DFT results

Task: estimate the PBEsol result for Ag2Mg3Sr (space group P6/mmm).
Answer: conventional cell volume (Z = 1) 140.9 Å³

Task: estimate the PBEsol result for AlInSb2 (space group R3m).
Answer: conventional cell volume (hexagonal axes) 382.5 Å³ and number of formula units Z 3